Computed values

bilayer Lu2CCl2 / r2SCAN+rVV10 (remark: this method failed a lab check: normal stiffness) / normal stiffness Kn 49.6 GPa/nm
bilayer YAgP2Se6 / r2SCAN+rVV10 / normal stiffness Kn 41.1 GPa/nm / in-plane interlayer spring constant per unit area (k∥) 17.5 GPa/nm / spacing between the closest atomic planes of the two layers 3.153 Å
bilayer Zr5P2S4 / r2SCAN+rVV10 / normal stiffness Kn 57.5 GPa/nm / in-plane interlayer spring constant per unit area (k∥) 16.3 GPa/nm / spacing between the closest atomic planes of the two layers 2.93 Å